trigonal ZnBe5O6 in P31m, temperature: 300 by Boltzmann equation in r²SCAN -> average lattice thermal conductivity at room temperature (r2SCAN) 44.3 W/(m K), minimum principal component of κph(300 K) from the BTE at the r²SCAN level 42.89 W/(m K), ratio of maximum to minimum directional lattice thermal conductivity at room temperature from the Boltzmann transport equation with the r2SCAN functional 1.10, mean ratio of phonon line width to phonon frequency at room temperature (DFT-BTE, r2SCAN) 0.49 %, Wigner coherence term as a fraction of the total lattice thermal conductivity at room temperature (r2SCAN, Boltzmann transport) 1.43 %
rhombohedral LuYN2 in R-3m, temperature: 300 by Boltzmann equation in r²SCAN -> average lattice thermal conductivity at room temperature (r2SCAN) 15.5 W/(m K), minimum principal component of κph(300 K) from the BTE at the r²SCAN level 13.38 W/(m K), ratio of maximum to minimum directional lattice thermal conductivity at room temperature from the Boltzmann transport equation with the r2SCAN functional 1.24, mean ratio of phonon line width to phonon frequency at room temperature (DFT-BTE, r2SCAN) 1.51 %, Wigner coherence term as a fraction of the total lattice thermal conductivity at room temperature (r2SCAN, Boltzmann transport) 1.40 %
rhombohedral BeBON in R3m, temperature: 300 by Boltzmann equation in r²SCAN -> average lattice thermal conductivity at room temperature (r2SCAN) 399.0 W/(m K), minimum principal component of κph(300 K) from the BTE at the r²SCAN level 257.77 W/(m K), ratio of maximum to minimum directional lattice thermal conductivity at room temperature from the Boltzmann transport equation with the r2SCAN functional 1.82, mean ratio of phonon line width to phonon frequency at room temperature (DFT-BTE, r2SCAN) 0.11 %, Wigner coherence term as a fraction of the total lattice thermal conductivity at room temperature (r2SCAN, Boltzmann transport) 0.10 %
tetragonal MgZnO2 in P-4m2, temperature: 300 by Boltzmann equation in r²SCAN -> average lattice thermal conductivity at room temperature (r2SCAN) 42.7 W/(m K), minimum principal component of κph(300 K) from the BTE at the r²SCAN level 33.70 W/(m K), ratio of maximum to minimum directional lattice thermal conductivity at room temperature from the Boltzmann transport equation with the r2SCAN functional 1.40, mean ratio of phonon line width to phonon frequency at room temperature (DFT-BTE, r2SCAN) 0.84 %, Wigner coherence term as a fraction of the total lattice thermal conductivity at room temperature (r2SCAN, Boltzmann transport) 0.31 %